First-principles data

| Crystal | Symmetry | System | Functional | Remark | Result |
|---|---|---|---|---|---|
| Mg4PoSe3 | P-6m2 | - | DFT-r2SCAN | - | density 5.00 g/cm³; energy above competing phases 88 meV/atom; cohesive energy 3.29 eV/atom |
| La3Ni2In3 | P-62m | - | DFT-r2SCAN | - | density 7.27 g/cm³; energy above competing phases 96 meV/atom; cohesive energy 4.01 eV/atom; states at Fermi level 0.74 per eV per atom |
| amorphous La23.9Ti13.4O62.7 | - | - | r2SCAN+rVV10 | a learned potential made the glass | density 5.56 g/cm³ |
| Tc5RuSb | P21/m | ISPIN = 1 | DFT-r2SCAN | - | density 10.52 g/cm³; cohesive energy 5.74 eV/atom; states at Fermi level 0.795 per eV per atom |